First-principles data

* Ti₃Ni₇As₄ (C2/m): r²SCAN nearest neighbours (Ni–As) 2.28 Å, nearest neighbours (Ti–Ni) 2.57 Å, nearest neighbours (Ti–As) 2.67 Å
* Ca5Se4S (Immm): r2SCAN+rVV10 electrons per atom (filled shells, Se 4p) 5.4, band centre from the valence band top (filled shells, Se 4p) -1.53 eV, electrons per atom (filled shells, S 3p) 5.4, band centre from the valence band top (filled shells, S 3p) -1.75 eV
* alpha-SrSiO₃ (C2/c), La_{Sr}, 8f (0.09, 0.24, 0.5), growth conditions giving the lowest defect formation energy: r2SCAN with HSE06 band edges (remark: further charges may be stable) formation energy with Fermi level at valence band top (charge +1) -4.23 eV, formation energy with Fermi level at valence band top (charge -1) 7.89 eV
* V₆PtGa (Amm2): r²SCAN plasma frequency 2.49 eV, rms Fermi velocity 1.95 ×10⁵ m/s, resistivity times mean free path 17.3 ×10⁻¹⁶ Ω m², lowest plasma frequency 2.41 eV, highest plasma frequency 2.60 eV, resistivity times mean free path along best axis 16.7 ×10⁻¹⁶ Ω m²
* BaPdP₂O₇ (Pnma): the Bethe-Salpeter equation (on r2SCAN's bands) binding energy of the lowest singlet exciton by the Bethe-Salpeter equation 2.253 eV, separation of the lowest singlet from the first that isn't dark 1454 meV, height of the lowest singlet exciton above the lowest triplet 858.8 meV
* BaSr₂GaO₄F (I4/mcm): r²SCAN rms displacement at 298 K (O, c) 0.085 Å, rms displacement at 298 K (O, perpendicular to c) 0.099 Å, rms displacement at 298 K (F, c) 0.111 Å, rms displacement at 298 K (F, perpendicular to c) 0.090 Å
* Al₄Ru₅ (I4/mmm): PET-OMat-S (machine-learned potential) shear modulus (Hill average) 60.32 GPa, Young's modulus (Hill average) 159.6 GPa, elastic constant C11 323.3 GPa, elastic constant C12 64.24 GPa, elastic constant C13 94.01 GPa, elastic constant C33 214.3 GPa
* Ti₅Si₂Sb (I4/mcm), Sᵢ: r²SCAN binding energy of one added S atom 1.27 eV, volume that one added S atom takes up 16.7 Å³, change of the cell's net moment with one S atom added 0.14 μB
* Sr₁₄Nb₆O₂₉ (P1): r²SCAN distance to the next valence band 0.07 eV
* Co₃Cu₂Al₈ (Cmmm): r²SCAN mean Bader charge (Co) -2.89 e, mean Bader charge (Cu) -2.46 e, mean Bader charge (Al) 1.70 e
* MgPTe₃ (C2/m): r2SCAN+rVV10 hole density of states mass 1.3 m_e, effective density of valence states at 300 K 3.7e+19 per cm³, distance to the next valence band 0.26 eV
* Na5EuTaP4 (Cc): r²SCAN electron mass (at 9° from [101]) 0.46 m_e, electron mass (along b) 1.3 m_e, electron mass (at 5° from [10−1]) 1.6 m_e